Calculations on valence-band holes in Sr₂P₂Se₆ in P2₁/c, #14 with HSE06 with spin–orbit coupling yield a (S²σ/τ)_max at T = 300 K of 9.5 ×10¹⁰ W/(m K² s), a (S²σ/τ)_max at T = 600 K of 15 ×10¹⁰ W/(m K² s) and a (S²σ/τ)_max at T = 900 K of 16 ×10¹⁰ W/(m K² s).
Calculations on holes in wurtzite-stannite Cu2ZnGeS4 in Pmn21 with r2SCAN with spin–orbit coupling (remark: The undoped crystal's own electrons and holes change the coefficient by 10 μV/K or more up to 10¹⁸ per cm³ at 900 K, and the second set's often at heavier doping and lower temperature too. Those values hang on the gap, and on giving electrons and holes the same relaxation time. r2SCAN usually makes a gap too narrow. HSE06 gives these bands a gap of 1.77 eV) yield a (S²σ/τ)_max at T = 300 K of 6.6 ×10¹⁰ W/(m K² s), a (S²σ/τ)_max at T = 600 K of 22 ×10¹⁰ W/(m K² s) and a (S²σ/τ)_max at T = 900 K of 38 ×10¹⁰ W/(m K² s).
Calculations on valence-band holes in 4H-SnSe₂ with HSE06 with spin–orbit coupling yield a (S²σ/τ)_max at T = 300 K of 14 ×10¹⁰ W/(m K² s), a (S²σ/τ)_max at T = 600 K of 34 ×10¹⁰ W/(m K² s) and a (S²σ/τ)_max at T = 900 K of 60 ×10¹⁰ W/(m K² s).
With r2SCAN with spin–orbit coupling, we obtain for valence-band holes in ZnCdO₂ in P4̄m2, #115 (remark: The undoped crystal's own electrons and holes change the coefficient by 10 μV/K or more up to 10¹⁹ per cm³ at 600 K and up to 10²⁰ at 900 K, and the second set's often at heavier doping and lower temperature too. Those values, of which some even have their sign reversed, hang on the gap, and on giving electrons and holes the same relaxation time. r2SCAN usually makes a gap too narrow. HSE06 gives these bands a gap of 1.44 eV) a (S²σ/τ)_max at T = 300 K of 14 ×10¹⁰ W/(m K² s), a (S²σ/τ)_max at T = 600 K of 45 ×10¹⁰ W/(m K² s) and a (S²σ/τ)_max at T = 900 K of 75 ×10¹⁰ W/(m K² s).